## Ni7PtGe8 (P-1)
r2SCAN, harmonic, at constant volume results
lattice specific heat at 298 K in the harmonic approximation (r2SCAN): 373 J/(mol K)

## Ti3W2N6 (R-3m)
r2SCAN+rVV10, harmonic, at constant volume results
lattice specific heat at 298 K in the harmonic approximation (r2SCAN): 201 J/(mol K)